Computed values

1. CuGaSe2 [P-4m2]: HSE06 enthalpy of formation -0.62 eV/atom; vs measured: CuGaSe2 (I-42d): formation enthalpy -316.6 kJ/mol
2. LiSc(BH4)4 [Ccc2]: r²SCAN E above hull 6 meV/atom, cohesive energy (E_coh) 3.37 eV/atom, mass density 0.89 g/cm3
3. La2TaNbN4O2 [Pm], on the lattice of Y2TaNbN4O2: B3LYP computed energy gap 3.51 eV
4. La-Mg-Bi compound LaMg3Bi3 [R-3], point defect Ni_Mg: r²SCAN+rVV10 with HSE06 band edges E_ZPL (electron capture, initial charge 0) 0.70 eV, reorganization energy for electron capture by the q = 0 defect 0.18 eV, mean phonon energy ħω for electron capture at q = 0 15 meV, lower bound on the Huang–Rhys factor S for electron capture in charge state 0 11.7, classical CC-diagram barrier to nonradiative electron trapping by a defect of charge 0 0.38 eV, photoluminescence peak energy for radiative recombination of a conduction-band electron with the defect in charge state 0 0.52 eV
5. Al2ZrO5 (aluminum zirconium oxide) [Cmcm], -0.5% biaxial strain in the (001) plane: r²SCAN a 3.614 angstrom, b-axis length 9.488 angstrom, unit-cell edge length c 10.36 angstrom, mass density 4.211 g/cm3, mean NN distance 1.877 angstrom, shortest O nearest-neighbour distance 1.811 angstrom
6. Ru4AuGa5 [P4/mmm]: PBEsol lowest optical-branch frequency at the BZ center (negative for an imaginary mode) 42.58 cm^-1
7. LuAg2 [I4/mmm]: BEEF-vdW enthalpy of formation -0.28 eV/atom
8. CaLa2PtAl3Ge2 [Amm2]: r²SCAN abs(CQ) for La 15.8 MHz, position of the highest-frequency peak in the lanthanum NQR spectrum 3.10 MHz, principal EFG component Vzz at the Ge site -14.7 ×10²¹ V/m², electric field gradient asymmetry η at the germanium nucleus 0.27, abs(CQ) for Ge 69.9 MHz, position of the highest-frequency peak in the germanium NQR spectrum 11.6 MHz
9. C8H6S2 [P21/c]: evGW@r²SCAN computed energy gap 4.92 eV
10. Ba2CaRe2N6 (barium calcium rhenium nitride) [C2/m]: r²SCAN shifted to the HSE06 gap optical absorption edge at 1 μm⁻¹ (direct transitions only) 3.11 eV, computed excess of the optical onset over the energy gap 0.26 eV, optical absorption edge at 10 μm⁻¹ (direct transitions only) 3.75 eV, α at 589 nm (direct transitions only) 0.00 per μm, ideal solar cell efficiency for a 0.5 μm thick absorber with direct absorption only 3.1 %
11. Si3B10C [Cm]: HSE06 computed smallest valence-to-conduction band separation at the same k-point 2.85 eV
12. Fe-Ni-Zn compound FeNi4Zn [C2/m]: r²SCAN with spin–orbit coupling magneto-crystalline anisotropy energy density K_MCA 0.31 MJ/m³, anisotropy field Ba 0.89 T, hardness parameter κ 0.71, BH_max limit 150 kJ/m³, spin magnetization μ₀M 0.87 T